Calculated properties

We ran r²SCAN+rVV10 on defect chalcopyrite mercury indium selenide and found that its electron mass (in the ab plane) is 0.11 m_e and its electron mass (along c) is 0.16 m_e.

When Tl3UGe2Te6 (space group C2/m) is calculated with r²SCAN+rVV10, the electron mass (along b) is 1.4 m_e, the electron mass (at 2° from the normal to the bc plane) is 2.0 m_e and the electron mass (at 2° from c) is 6.0 m_e.

We ran r2SCAN on parakeldyshite (ZrNa2Si2O7) and found that its electron mass (at 9° from [111]) is 0.65 m_e, its electron mass (at 19° from [1−11]) is 0.83 m_e and its electron mass (at 29° from [10−1]) is 1.2 m_e.

When lanthanum vanadate (space group #88) is calculated with r2SCAN, the electron mass (in the ab plane) is 2.8 m_e and the electron mass (along c) is 6.3 m_e.

When ordered W0.25Mo0.75Te1.5Se0.5 (space group #187) is calculated with r²SCAN+rVV10, the electron mass (in the ab plane) is 0.31 m_e.

When Y2TmTl3Te6 (space group #12) is calculated with r²SCAN+rVV10, the electron mass (along a) is 0.41 m_e, the electron mass (along b) is 0.43 m_e and the electron mass (normal to the ab plane) is 4.6 m_e.

When MgFeSnF6 (space group C2) is calculated with r²SCAN+U, the electron mass (at 23° from [101]) is 0.63 m_e, the electron mass (at 20° from [10−1]) is 0.73 m_e and the electron mass (along b) is 0.74 m_e.

We ran r2SCAN on KPH2S4 (space group #23) and found that its electron mass (along b) is 0.66 m_e, its electron mass (along c) is 0.71 m_e and its electron mass (along a) is 2.6 m_e.

We ran r2SCAN on NaGdTiO4 (space group Pbcm) and found that its electron mass (along c) is 0.61 m_e and its electron mass (along b) is 0.64 m_e.

We ran r²SCAN+U on cobalt(III) phosphate (space group #29) and found that its electron mass (along a) is 6.4 m_e, its electron mass (along b) is 11 m_e and its electron mass (along c) is 23 m_e.

We ran r²SCAN+rVV10 on ordered Mg0.5Hg0.5Se (space group #160) and found that its electron mass (in the ab plane) is 0.076 m_e and its electron mass (along c) is 0.13 m_e.

We ran r2SCAN on PbAg2Cs2F6 (space group #12) and found that its electron mass (at 9° from the normal to the bc plane) is 0.91 m_e, its electron mass (at 9° from c) is 1.1 m_e and its electron mass (along b) is 1.3 m_e.

When kesterite-type copper zinc germanium sulfide is calculated with r2SCAN, the electron mass (in the ab plane) is 0.22 m_e and the electron mass (along c) is 0.21 m_e.

We ran r²SCAN+rVV10 on BiCuS2 (space group R-3m) and found that its electron mass (in the ab plane) is 0.20 m_e and its electron mass (along c) is 2.4 m_e.

When ZrY3K3Se8 (space group #166) is calculated with r²SCAN+rVV10, the electron mass (in the ab plane) is 0.63 m_e and the electron mass (along c) is 1.9 m_e.

When RbKSiOSeS (space group P-1) is calculated with r²SCAN+rVV10, the electron mass (at 23° from the normal to the ac plane) is 0.29 m_e, the electron mass (at 11° from [10−1]) is 0.46 m_e and the electron mass (at 11° from [111]) is 0.48 m_e.

When CrPSe3S (space group #12) is calculated with r²SCAN+rVV10, the electron mass (along b) is 0.41 m_e, the electron mass (at 4° from the normal to the bc plane) is 0.50 m_e and the electron mass (at 4° from c) is 3.4 m_e.

We ran r2SCAN on NbMgO3F (space group #12) and found that its electron mass (along b) is 1.2 m_e, its electron mass (at 23° from c) is 6.6 m_e and its electron mass (at 9° from [101]) is 8.3 m_e.

We ran r²SCAN+rVV10 on TlRbCs2O3 (space group #12) and found that its electron mass (at 15° from [101]) is 0.43 m_e, its electron mass (along b) is 0.48 m_e and its electron mass (at 8° from [10−1]) is 0.64 m_e.

We ran r²SCAN+rVV10 on C15H15ClN2O3 (space group #2) and found that its electron mass (at 4° from a) is 1.7 m_e and its electron mass (at 4° from the normal to the ac plane) is 21 m_e.

We ran r²SCAN+rVV10 on RbVOCl4 (space group C2) and found that its electron mass (at 2° from c) is 2.0 m_e and its electron mass (along b) is 16 m_e.

We ran r2SCAN on Ag2BaGeS4 (space group #23) and found that its electron mass (along a) is 0.23 m_e, its electron mass (along b) is 0.30 m_e and its electron mass (along c) is 0.45 m_e.

When HfU3Cs2O12 (space group #166) is calculated with r2SCAN, the electron mass (in the ab plane) is 13 m_e.

We ran r2SCAN on NbKTeO6 (space group #46) and found that its electron mass (along b) is 0.78 m_e, its electron mass (along a) is 1.4 m_e and its electron mass (along c) is 2.3 m_e.